DFT results

When Mg4GeSe2S3 in Cm is calculated with DFT (PBEsol), the unit cell volume (20 atoms) is 379.5 Å³ and the volume per atom is 18.97 Å³.

When half-Heusler HfCoSb in F-43m is calculated with RPBE, the volume of the unit cell is 228.6 Å³ and the number of formula units Z is 4.

When melilite-type Ba2CuGe2O7 is calculated with r2SCAN+U, the volume of the unit cell is 392.9 Å³ and the number of atoms in the cell is 24.

We ran DFT (r2SCAN) on CoPS (cobalt phosphosulphide) in Pmn21 and found that its unit cell volume is 80.54 Å³ and its number of atoms in the cell is 6.

When CrB in Cmcm is calculated with LAK, the volume of the conventional unit cell is 68.96 Å³ and the number of atoms in the cell is 8.

When ordered Ga0.75Al0.25P0.5As0.5 in Fmm2 is calculated with DFT (PBEsol), the unit cell volume (32 atoms) is 685.4 Å³.

When ordered In0.5Ga0.5Se0.5Te0.5 in P-6m2 is calculated with PBEsol+D3(BJ), the cell volume (8 atoms) is 222.3 Å³.

We ran AM05 on Sr2LuBiO6 in C2/m and found that its unit cell volume (20 atoms) is 295.0 Å³.

When PbAg2GeO4 in I222 is calculated with mBEEF, the volume of the unit cell (16 atoms) is 243.7 Å³.

We ran DFT (r2SCAN) on Ti2VPt in Ama2 and found that its unit cell volume (Z = 4) is 240.7 Å³ and its volume per atom is 15.04 Å³.

We ran DFT (r2SCAN) on CaB2C6 in Cmmm and found that its cell volume is 207.0 Å³, its number of atoms in the cell is 18 and its volume per atom is 11.50 Å³.

When CuZnW2O8 in P2 is calculated with DFT (PBEsol), the cell volume (12 atoms) is 129.9 Å³.

When ZnIn2SnP4 in I-42m is calculated with HSE12s, the unit cell volume (16 atoms) is 386.6 Å³ and the volume per atom is 24.16 Å³.

We ran DFT (PBEsol) on Ta3W3C2N in P3 and found that its unit cell volume (Z = 1) is 115.4 Å³.

When Li2AgThCl8 in P-1 is calculated with r2SCAN+rVV10, the volume of the unit cell (Z = 1) is 291.4 Å³.

We ran r2SCAN+rVV10 on ScTi4P5 in R-3m and found that its cell volume (hexagonal axes) is 958.8 Å³, its number of atoms in the cell is 60 and its volume per atom is 15.98 Å³.

We ran B3PW91 on SrPbTe2 in P4/mmm and found that its cell volume is 145.6 Å³ and its number of formula units Z is 1.

When MgCdHgSeTe2 in P1 is calculated with r2SCAN+D3(BJ), the unit cell volume (6 atoms) is 190.6 Å³ and the volume per atom is 31.77 Å³.

When ScTiFe2 in P4/mmm is calculated with OFR2, the unit cell volume is 54.14 Å³, the number of atoms in the cell is 4 and the volume per atom is 13.53 Å³.

When Cu2GeS3 (copper germanium sulphide) in Imm2 is calculated with r2SCAN+D3(BJ)-ATM, the unit-cell volume (12 atoms) is 216.9 Å³.

We ran PET-OMat-S (machine-learned potential) on YNi4Ga in Cmmm and found that its cell volume V is 168.9 Å³, its number of atoms in the cell is 12 and its volume per atom is 14.08 Å³.

When Mg7In in Fm-3m is calculated with SOGGA, the cell volume V is 716.8 Å³ and the number of formula units Z is 4.

When LiAgGa2Te4 in I-4 is calculated with PET-OMAD-S (machine-learned potential), the unit cell volume (16 atoms) is 472.9 Å³.

We ran DFT (r2SCAN) on Ag2CuAl in Cm and found that its volume of the conventional unit cell is 121.0 Å³ and its number of formula units Z is 2.

When PuNiAsN in P4/nmm is calculated with DFT (r2SCAN), the unit-cell volume is 123.0 Å³ and the number of formula units Z is 2.

We ran r2SCAN+U on EuMn2O3 in P-3m1 and found that its conventional cell volume (Z = 1) is 75.06 Å³.

We ran BEEF-vdW on Nb4SiC2P in P-6m2 and found that its unit cell volume (Z = 1) is 110.6 Å³ and its volume per atom is 13.83 Å³.

When NbS2 in P-6m2 is calculated with r2SCAN+D3(BJ), the volume of the unit cell (12 atoms) is 230.5 Å³.

We ran MEAM (force field) on CrCo2 in Cmcm and found that its conventional cell volume is 133.9 Å³, its number of formula units Z is 4 and its volume per atom is 11.16 Å³.

When MgSc2S3 in P-3m1 is calculated with DFT (r2SCAN), the volume of the conventional unit cell (Z = 1) is 106.4 Å³.

We ran DFT (r2SCAN) on Sc2Mn3Fe in Cmcm and found that its unit-cell volume (24 atoms) is 383.5 Å³.

When ZrWGeSi3 in Amm2 is calculated with DFT (PBE), the unit cell volume (12 atoms) is 186.1 Å³.